- Ti₄Nb₅In₂ in C2/m: r2SCAN meta-GGA hyperbolic bandwidth 0.00 eV, mean imaginary part of the interband dielectric function from 800 to 2500 nm 55
- CaCu₆Ga₂ in P4/mmm: r2SCAN meta-GGA hyperbolic bandwidth 0.00 eV, mean imaginary part of the interband dielectric function from 800 to 2500 nm 42
- BaPd₂Sb₂ in P2₁/m: r2SCAN+rVV10 hyperbolic bandwidth 0.00 eV, mean imaginary part of the interband dielectric function from 800 to 2500 nm 29
- Ba₂Cd₃In in Cm: r2SCAN meta-GGA hyperbolic bandwidth 0.00 eV, mean imaginary part of the interband dielectric function from 800 to 2500 nm 34
- HfCu12 in I4/mmm: r2SCAN meta-GGA hyperbolic bandwidth 0.00 eV, mean imaginary part of the interband dielectric function from 800 to 2500 nm 56
- La₃CuAg₂In₃ in P-62m: r2SCAN meta-GGA hyperbolic bandwidth 0.00 eV, mean imaginary part of the interband dielectric function from 800 to 2500 nm 39
- YSc₂Rh in Immm: r2SCAN meta-GGA hyperbolic bandwidth 0.00 eV, mean imaginary part of the interband dielectric function from 800 to 2500 nm 29
- Ta₃B₄ in Immm: r2SCAN meta-GGA hyperbolic bandwidth 0.00 eV, mean imaginary part of the interband dielectric function from 800 to 2500 nm 34
- La₃Cu₂In₇ in Cmmm: r2SCAN meta-GGA hyperbolic bandwidth 0.00 eV, mean imaginary part of the interband dielectric function from 800 to 2500 nm 40
- Mg₃Au₂ in I4/mmm: r2SCAN meta-GGA hyperbolic bandwidth 0.00 eV, mean imaginary part of the interband dielectric function from 800 to 2500 nm 40
- NiCu4Ga in C2/m: r2SCAN meta-GGA hyperbolic bandwidth 0.00 eV, mean imaginary part of the interband dielectric function from 800 to 2500 nm 32
- Sr₂Ni₂Cu in Immm: r2SCAN meta-GGA hyperbolic bandwidth 0.00 eV, mean imaginary part of the interband dielectric function from 800 to 2500 nm 27
- LaIrIn₄Ga in P4/mmm: r2SCAN meta-GGA hyperbolic bandwidth 0.00 eV, mean imaginary part of the interband dielectric function from 800 to 2500 nm 33
- Ba₆Bi₃O₂ in I4/mmm: r2SCAN+rVV10 hyperbolic bandwidth 0.00 eV, mean imaginary part of the interband dielectric function from 800 to 2500 nm 3.6
- La₄Ni₃Ag in Pmm2: r2SCAN meta-GGA hyperbolic bandwidth 0.00 eV, mean imaginary part of the interband dielectric function from 800 to 2500 nm 31
- In₇Ga₄ in P-6m2: r2SCAN meta-GGA hyperbolic bandwidth 0.00 eV, mean imaginary part of the interband dielectric function from 800 to 2500 nm 99
- YNi₂Zn₉ in I4₁/amd: r2SCAN meta-GGA hyperbolic bandwidth 0.00 eV, mean imaginary part of the interband dielectric function from 800 to 2500 nm 45
- Er₂Mo₂C₃ in C2/m: r2SCAN meta-GGA hyperbolic bandwidth 0.00 eV, mean imaginary part of the interband dielectric function from 800 to 2500 nm 34
- Fe₃Ni₂ in Immm: r2SCAN meta-GGA hyperbolic bandwidth 0.00 eV, mean imaginary part of the interband dielectric function from 800 to 2500 nm 27
- SrCu₃Ga₂ in P6/mmm: r2SCAN meta-GGA hyperbolic bandwidth 0.00 eV, mean imaginary part of the interband dielectric function from 800 to 2500 nm 32
- MgAu₂Ga₃ in Immm: r2SCAN meta-GGA hyperbolic bandwidth 0.00 eV, mean imaginary part of the interband dielectric function from 800 to 2500 nm 58
- Y6RhAg5 in Cmmm: r2SCAN meta-GGA hyperbolic bandwidth 0.00 eV, mean imaginary part of the interband dielectric function from 800 to 2500 nm 25
- Zr₂AgC in Cmcm: r2SCAN meta-GGA hyperbolic bandwidth 0.00 eV, mean imaginary part of the interband dielectric function from 800 to 2500 nm 30
- La₂RhAu₃Sn₄ in P-4m2: r2SCAN meta-GGA hyperbolic bandwidth 0.00 eV, mean imaginary part of the interband dielectric function from 800 to 2500 nm 29
- Sc₄PtAgAu₂ in R-3m: r2SCAN meta-GGA hyperbolic bandwidth 0.00 eV, mean imaginary part of the interband dielectric function from 800 to 2500 nm 27
- Ca4AuGa in C2/c: r2SCAN meta-GGA hyperbolic bandwidth 0.00 eV, mean imaginary part of the interband dielectric function from 800 to 2500 nm 34
- YPtAl₄ in Cmcm: r2SCAN meta-GGA hyperbolic bandwidth 0.00 eV, mean imaginary part of the interband dielectric function from 800 to 2500 nm 34
- Nb₄AuSnC₂ in P-6m2: r2SCAN meta-GGA hyperbolic bandwidth 0.07 eV, mean imaginary part of the interband dielectric function from 800 to 2500 nm 54
- SrAg2In5 in Immm: r2SCAN meta-GGA hyperbolic bandwidth 0.00 eV, mean imaginary part of the interband dielectric function from 800 to 2500 nm 56
- CaAu₇Ga₂Sn₂ in Cmmm: r2SCAN meta-GGA hyperbolic bandwidth 0.00 eV, mean imaginary part of the interband dielectric function from 800 to 2500 nm 65
- Mg₅GaAl₂ in Cmcm: r2SCAN meta-GGA hyperbolic bandwidth 0.00 eV, mean imaginary part of the interband dielectric function from 800 to 2500 nm 88
- SrRhPdGe₂ in I-4m2: r2SCAN meta-GGA hyperbolic bandwidth 0.00 eV, mean imaginary part of the interband dielectric function from 800 to 2500 nm 25